Simulation summary

rock-salt HfN, under 12 GPa
functional: PBEsol
average linear CTE at 300 K: 4.889 ppm/K
heat-capacity-weighted average of the mode Grüneisen parameters at 300 K: 1.723
C_p(300 K): 38.80 J/(mol K)
entropy at 298.15 K: 41.58 J/(mol K)
experiment: HfN (Fm-3m) at ambient pressure: heat capacity = 40.4 J/(mol K); HfN (cubic B1, Fm-3m) at ambient pressure: linear thermal expansion coefficient = 6.9 10⁻⁶/K (273 to 1273 K); HfN (cubic, Fm-3m) at ambient pressure: standard entropy = 45.2 J/(mol K) (298 K)

Ga₄Sb₃P in P-43m, #215
functional: PBEsol
average linear CTE at 300 K: 6.000 ppm/K
heat-capacity-weighted average of the mode Grüneisen parameters at 300 K: 0.698
C_p(300 K): 188.24 J/(mol K)
entropy at 298.15 K: 288.80 J/(mol K)